In experiments on AlN (wurtzite, P63mc), the formation enthalpy is -318.4 kJ/mol, or -1.65 eV/atom (300 K). aluminum nitride (AlN) (Pmn2_1) was studied in r²SCAN, where its formation energy equals -1.61 eV/atom.
Within r2SCAN+rVV10, In2Te2S (C2/m) is found to have a calculated band gap of 1.50 eV.
Within r²SCAN, Ag5Zn2Al (Pbam) is found to have a reflectance (450 nm) of 71 %, a reflectance (550 nm) of 71 %, a reflectance (633 nm) of 72 % and a reflectance (650 nm) of 73 %.
Within r2SCAN with HSE06 band edges, a B dopant on a Si site (B_Si) in cordierite (Mg2Al4Si5O18) (position 4a, x/a = 0, y/b = 0, z/c = 0.25) (remark: further charges may be stable) is found to have an emission width at 300 K (electron capture at charge 0) of 0.89 eV.
Within r2SCAN+rVV10, a random alloy of Sn0.743Sr0.257Te (Fm-3m) is found to have a mixing energy of 32.8 meV/atom, an interaction parameter of 0.343 eV per shared site, a density of 5.93 g/cm³ and a volume above Vegard's law of 1.1 %.
Within r2SCAN shifted to the HSE06 gap, RbCa2GaO4 (Cmcm) is found to have a refractive index at long wavelengths of 1.77, an electronic permittivity of 3.13, a refractive index at 589 nm of 1.80, a birefringence at long wavelengths of 0.009, a birefringence at 589 nm of 0.010 and a Abbe number of 41.
TiRhCu2 (P4/mmm) was studied in SCAN, where its volume equals 12.9 Å³/atom.
A neutral Sn vacancy (site 4 of 6) in Sn3Ge3Si (Cm) (42-atom cell, from the pure elements) was studied in SG4 (remark: doubtful: it includes the strain energy of another functional's geometry), where its formation energy equals 1.48 eV.
A (001) slab of zinc pyrovanadate (Zn2V2O7) (P-1) (outermost layer O, subsurface O and Zn, from the bulk band edges) was studied in HSE, where its surface electron affinity equals 4.54 eV.
Sc8GaC4 (I4/m) was studied in r²SCAN, where its mean Bader basin volume (Sc) equals 12.8 Å³, its mean Bader basin volume (Ga) equals 41.0 Å³ and its mean Bader basin volume (C) equals 19.5 Å³.
Within r²SCAN, BaThInP3 (Cmcm) is found to have a density of 5.64 g/cm³ and a cohesive energy of 4.58 eV/atom.
TaV3Te8 (P-6m2) was studied in r2SCAN+rVV10, where its resistivity times mean free path along worst axis equals 99.5 ×10⁻¹⁶ Ω m² and its spin polarisation of current equals -12 %.
Within r²SCAN, Ca2Rh2Sn (C2/c) is found to have a states at Fermi level with spin-orbit coupling of 0.41 per eV per atom.
LiFe2IO6 (R3) (fixed LiNi2IO6 cell) was studied in HSE, where its lowest optical phonon at the zone centre (negative if imaginary) equals 133.2 cm⁻¹.
NbMn2Pt9 (P4/mmm) was studied in r²SCAN, where its quadrupole coupling size (Mn) equals 3.08 MHz and its highest NQR line (Mn) equals 0.923 MHz.
Within r2SCAN + SOC, holes in ThOs4As12 (Im-3) (remark: The undoped crystal's own electrons and holes change the coefficient by 10 μV/K or more up to 10¹⁸ per cm³ at 600 K and up to 10¹⁹ at 900 K, and the second set's often at heavier doping and lower temperature too. Those values hang on the gap, and on giving electrons and holes the same relaxation time. r2SCAN usually makes a gap too narrow. HSE06 gives these bands a gap of 0.65 eV) is found to have a Seebeck coefficient at 900 K (doping 1e+18 per cm³) of 213 μV/K, a Seebeck coefficient at 900 K (doping 1e+19 per cm³) of 263 μV/K, a Seebeck coefficient at 900 K (doping 1e+20 per cm³) of 165 μV/K and a Seebeck coefficient at 900 K (doping 1e+21 per cm³) of 66 μV/K.